Calculated properties

According to r2SCAN, TaNi3Si2 (C2/m) has a volume per atom of 12.3 Å^3/atom.

According to r2SCAN+rVV10 with HSE06 band edges, a ZnAs₂(100) (P2₁/c)/Sb₂Se₃(101) (Pnma) junction has a valence-band edge of ZnAs₂ above that of Sb₂Se₃ of 0.92 eV and a conduction-band edge of ZnAs₂ above that of Sb₂Se₃ of 0.46 eV.

At the r2SCAN+rVV10 with HSE06 band edges level, a FeP₂(101) (Pnnm)/LaCuO₂(01-12) (R-3m) junction shows a valence-band edge of FeP₂ above that of LaCuO₂ of 0.33 eV and a conduction-band edge of FeP₂ above that of LaCuO₂ of -1.87 eV.

At the r2SCAN level, monoclinic AgMg₅Y₄ (C2/m, No. 12) shows a luminous transmittance T_lum for a 10 nm thin film of 31 %, a width of the hyperbolic region of 0.00 eV and an average imaginary part of the interband relative permittivity (800–2500 nm) of 33.

According to r2SCAN, rhombohedral AsKO₃ (R-3, No. 148) has a formation energy per atom of -1.63 eV atom⁻¹.

At the r2SCAN+rVV10 level, PaHSeBr (R3m) shows a volume-normalised absorption cross-section of a small spherical particle in water over 400–700 nm of 1.8 μm²/μm³ and a volume-normalised absorption cross-section of a small spherical particle in water over 700–1350 nm of 2.2 μm²/μm³.

According to r2SCAN, Heusler ScCu2In (Fm-3m) has an In 5p electron count per atom (filled states) of 3.0 and a barycentre of the filled part of the In 5p band referenced to the Fermi energy of -2.93 eV.

At the r2SCAN with HSE06 band edges level, Fᵢ in rhombohedral AsF₆Li (R-3, No. 148) shows a (+/0) level relative to the valence band maximum of 1.57 eV, a (+/0) level's depth below the conduction band minimum of 6.81 eV, a (0/−) level relative to the valence band maximum of 4.83 eV and a (0/−) level's depth below the conduction band minimum of 3.55 eV.